Calculated properties

Task: estimate the r2SCAN result for Al2 Pd5 (space group Ibam).
Answer: volumetric mass density 9.44 g/cm³, energy above the convex hull of competing phases 36 meV per atom, cohesion energy 4.65 eV/atom and electronic density of states at the Fermi level N(E_F) 0.32 per eV per atom

Task: estimate the r²SCAN+rVV10 result for Pd1 Sb1 Sr1 (space group P6̄m2).
Answer: volumetric mass density 6.52 g/cm³, energy above the convex hull of competing phases -28 meV per atom, cohesion energy 4.04 eV/atom and electronic density of states at the Fermi level N(E_F) 0.49 per eV per atom

Task: estimate the r²SCAN+rVV10 result for Ag1 Cu1 Se2 (space group C2/m).
Answer: volumetric mass density 6.86 g/cm³, energy above the convex hull of competing phases 12 meV per atom, cohesion energy 3.31 eV/atom and electronic density of states at the Fermi level N(E_F) 0.28 per eV per atom

Q: What does r2SCAN give for Er1 Sb1 Ti1 (space group I4/mmm)?
A: The volumetric mass density is 8.03 g/cm³, the energy above the convex hull of competing phases is 36 meV per atom and the electronic density of states at the Fermi level N(E_F) is 0.58 per eV per atom.